Simulation summary

| Compound | Space group | Functional | Bulk modulus [GPa] |
|---|---|---|---|
| Na2ZnSiO4 | Pna21 | r²SCAN | 81 |